{"compound": "Ga5Al3As8", "space_group": "R3m, rhombohedral", "system": "+1% strain applied along the [11-20] axis", "method": "GGA-PBEsol", "mean electron mass [electron masses]": 0.05}
{"compound": "Ga2Se5", "space_group": "I4/m, tetragonal", "method": "r2SCAN+rVV10", "mean electron mass [electron masses]": 0.34}
{"compound": "CdLi2SiTe4", "space_group": "I-42m", "method": "vdW-DF-cx", "mean electron mass [electron masses]": 0.15}
{"compound": "C16H18ClNO3", "space_group": "P-1, triclinic", "method": "r2SCAN+rVV10", "mean electron mass [electron masses]": 7.20}
{"compound": "MgNb2Ir3Sb3", "space_group": "Cc, monoclinic", "method": "r²SCAN", "mean electron mass [electron masses]": 0.61}
{"compound": "Mg2TiGeO6", "space_group": "Amm2, orthorhombic", "system": "2/2 SL", "method": "GGA-PBEsol", "mean electron mass [electron masses]": 1.30}
{"compound": "Li2Mn2Cl7", "space_group": "C2/m, monoclinic", "method": "r2SCAN+U+rVV10", "mean electron mass [electron masses]": 1.20}
{"compound": "calcium gallate (CaGa2O4)", "space_group": "Pna21, orthorhombic", "method": "r²SCAN", "mean electron mass [electron masses]": 0.38}
{"compound": "Mg2LaTaO6", "space_group": "R-3, rhombohedral", "system": "+3% strain applied along the [11-20] axis", "method": "r2SCAN+rVV10", "mean electron mass [electron masses]": 0.96}
{"compound": "Cs6RbKCu4P4", "space_group": "Cm, monoclinic", "method": "HSE", "mean electron mass [electron masses]": 0.39}
{"compound": "In2GaVO6", "space_group": "R3", "method": "r2SCAN+U", "mean electron mass [electron masses]": 0.34}
{"compound": "CsK2InBr6", "space_group": "R3, rhombohedral", "method": "r2SCAN+rVV10", "mean electron mass [electron masses]": 0.93}
{"compound": "yttrium(III) selenide (Y2Se3)", "space_group": "C2/c, monoclinic", "method": "r2SCAN+rVV10", "mean electron mass [electron masses]": 0.43}
{"compound": "Sn2ZrS4Se2", "space_group": "P3m1", "method": "optPBE-vdW", "mean electron mass [electron masses]": 0.52}
{"compound": "C12H9Cl4NO", "space_group": "P-1, triclinic", "method": "r2SCAN+rVV10", "mean electron mass [electron masses]": 41.00}
{"compound": "CsLi2Cd2F7", "space_group": "Imm2, orthorhombic", "method": "r²SCAN", "mean electron mass [electron masses]": 0.51}